Simulation summary

r²SCAN predicts that tetragonal CaPt2AlGe (P4/nmm, tetragonal) has a ΔE_hull of 41 meV atom⁻¹, an E_coh per atom of 5.17 eV per atom, a DOS(E_F) of 0.56 per eV per atom, a γ_band of 6.55 mJ/(mol K²), a mass density of 9.51 g/cc and a SOC-corrected formation energy of -0.974 eV per atom.
r²SCAN gives Sc4OsCu2Ga (R-3m) a ΔE_hull of 0.0 meV atom⁻¹, an E_coh per atom of 4.83 eV per atom, a DOS(E_F) of 0.54 per eV per atom, a γ_band of 10.24 mJ/(mol K²), a mass density of 6.81 g/cc and a SOC-corrected formation energy of -0.466 eV per atom.
r²SCAN gives tetragonal BaIr2Sn2 (I4/mmm, tetragonal) a ΔE_hull of 27 meV atom⁻¹, an E_coh per atom of 5.03 eV per atom, a DOS(E_F) of 0.27 per eV per atom, a γ_band of 3.15 mJ/(mol K²), a mass density of 10.48 g/cc and a SOC-corrected formation energy of -0.452 eV per atom.
r²SCAN gives ScTiZnGa (F-43m) a ΔE_hull of 79 meV atom⁻¹, an E_coh per atom of 3.69 eV per atom, a DOS(E_F) of 0.39 per eV per atom, a γ_band of 3.64 mJ/(mol K²) and a mass density of 5.55 g/cc.
r²SCAN predicts that orthorhombic Ti2NbP (Pnma, orthorhombic) has a ΔE_hull of 16 meV atom⁻¹, an E_coh per atom of 5.67 eV per atom, a DOS(E_F) of 0.58 per eV per atom, a γ_band of 5.48 mJ/(mol K²) and a mass density of 5.83 g/cc.
r2SCAN+rVV10 predicts that Bi3Te2Se2 (C2/m) has a ΔE_hull of 78 meV atom⁻¹, an E_coh per atom of 2.85 eV per atom, a DOS(E_F) of 0.38 per eV per atom, a γ_band of 6.23 mJ/(mol K²), a mass density of 7.51 g/cc and a SOC-corrected formation energy of -0.225 eV per atom.
r2SCAN+rVV10 gives ZrPTe (P4/nmm) a ΔE_hull of 9 meV atom⁻¹, an E_coh per atom of 5.10 eV per atom, a DOS(E_F) of 0.23 per eV per atom, a γ_band of 1.65 mJ/(mol K²), a mass density of 6.06 g/cc and a SOC-corrected formation energy of -1.084 eV per atom.
r²SCAN predicts that orthorhombic ZrFeGa (Imma, orthorhombic) has a ΔE_hull of 68 meV atom⁻¹, an E_coh per atom of 4.81 eV per atom, a DOS(E_F) of 0.59 per eV per atom, a γ_band of 4.14 mJ/(mol K²) and a mass density of 7.56 g/cc.
r²SCAN predicts that orthorhombic ErRhSi (Pnma, orthorhombic) has a ΔE_hull of 0.0 meV atom⁻¹, a DOS(E_F) of 0.39 per eV per atom, a γ_band of 2.79 mJ/(mol K²) and a mass density of 9.44 g/cc.
r2SCAN+rVV10 predicts that LaNiBi2 (P4/nmm) has a ΔE_hull of 25 meV atom⁻¹, an E_coh per atom of 4.20 eV per atom, a DOS(E_F) of 0.73 per eV per atom, a γ_band of 6.88 mJ/(mol K²), a mass density of 9.88 g/cc and a SOC-corrected formation energy of -0.622 eV per atom.
r²SCAN predicts that InGa2 (I4/mmm) has a ΔE_hull of 120 meV atom⁻¹, an E_coh per atom of 2.57 eV per atom, a DOS(E_F) of 0.38 per eV per atom, a γ_band of 2.73 mJ/(mol K²) and a mass density of 6.78 g/cc.
r²SCAN predicts that tetragonal MoRu3Ga2 (P4/mmm, tetragonal) has a ΔE_hull of 56 meV atom⁻¹, an E_coh per atom of 5.28 eV per atom, a DOS(E_F) of 0.69 per eV per atom, a γ_band of 9.78 mJ/(mol K²) and a mass density of 10.74 g/cc.
r²SCAN predicts that monoclinic EuAg3P2S8 (C2/c, monoclinic) has a ΔE_hull of 2 meV atom⁻¹, an E_coh per atom of 3.55 eV per atom, a DOS(E_F) of 0.54 per eV per atom, a γ_band of 17.8 mJ/(mol K²) and a mass density of 4.14 g/cc.
r²SCAN gives orthorhombic CaZn5Ga7 (Imm2, orthorhombic) a ΔE_hull of 110 meV atom⁻¹, an E_coh per atom of 2.33 eV per atom, a DOS(E_F) of 0.30 per eV per atom, a γ_band of 9.2 mJ/(mol K²) and a mass density of 6.39 g/cc.
r²SCAN gives tetragonal La2InGa4Al3 (P-4m2, tetragonal) a ΔE_hull of 64 meV atom⁻¹, an E_coh per atom of 3.72 eV per atom, a DOS(E_F) of 0.37 per eV per atom, a γ_band of 8.7 mJ/(mol K²) and a mass density of 5.81 g/cc.
r²SCAN gives hexagonal Hf2BiAs (P63/mmc, hexagonal) a ΔE_hull of 0.0 meV atom⁻¹, an E_coh per atom of 5.20 eV per atom, a DOS(E_F) of 0.24 per eV per atom, a γ_band of 2.28 mJ/(mol K²), a mass density of 11.88 g/cc and a SOC-corrected formation energy of -0.719 eV per atom.
r²SCAN gives orthorhombic Mn3Co (Cmcm, orthorhombic) a ΔE_hull of 64 meV atom⁻¹, an E_coh per atom of 3.71 eV per atom, a DOS(E_F) of 0.46 per eV per atom, a γ_band of 4.32 mJ/(mol K²) and a mass density of 7.21 g/cc.
r2SCAN+rVV10 gives monoclinic Sc4PI5 (C2/m, monoclinic) a ΔE_hull of 7 meV atom⁻¹, an E_coh per atom of 4.16 eV per atom, a DOS(E_F) of 0.33 per eV per atom, a γ_band of 7.9 mJ/(mol K²), a mass density of 4.90 g/cc and a SOC-corrected formation energy of -1.380 eV per atom.
r²SCAN predicts that hexagonal CaCr2Al9 (P6/mmm, hexagonal) has a ΔE_hull of 130 meV atom⁻¹, an E_coh per atom of 3.54 eV per atom, a DOS(E_F) of 0.32 per eV per atom, a γ_band of 9.1 mJ/(mol K²) and a mass density of 3.21 g/cc.
r²SCAN predicts that rhombohedral Mg2Pd4InSn (R-3m, rhombohedral) has a ΔE_hull of 0.0 meV atom⁻¹, an E_coh per atom of 3.87 eV per atom, a DOS(E_F) of 0.32 per eV per atom, a γ_band of 6.08 mJ/(mol K²), a mass density of 8.82 g/cc and a SOC-corrected formation energy of -0.682 eV per atom.
r²SCAN predicts that hexagonal ThGaAl (P-6m2, hexagonal) has a ΔE_hull of 0.0 meV atom⁻¹, an E_coh per atom of 4.77 eV per atom, a DOS(E_F) of 0.18 per eV per atom, a γ_band of 1.29 mJ/(mol K²), a mass density of 8.01 g/cc and a SOC-corrected formation energy of -0.657 eV per atom.
r²SCAN gives HfPtAu (P4/mmm) a ΔE_hull of 44 meV atom⁻¹, an E_coh per atom of 6.09 eV per atom, a DOS(E_F) of 0.34 per eV per atom, a γ_band of 2.37 mJ/(mol K²), a mass density of 17.88 g/cc and a SOC-corrected formation energy of -0.937 eV per atom.
r²SCAN predicts that tetragonal ScRu2Ge (P4/mmm, tetragonal) has a ΔE_hull of 62 meV atom⁻¹, an E_coh per atom of 5.70 eV per atom, a DOS(E_F) of 0.45 per eV per atom, a γ_band of 4.20 mJ/(mol K²) and a mass density of 9.10 g/cc.
r²SCAN gives tetragonal YAg2Ge2 (I4/mmm, tetragonal) a ΔE_hull of 40 meV atom⁻¹, an E_coh per atom of 3.92 eV per atom, a DOS(E_F) of 0.20 per eV per atom, a γ_band of 2.30 mJ/(mol K²) and a mass density of 7.62 g/cc.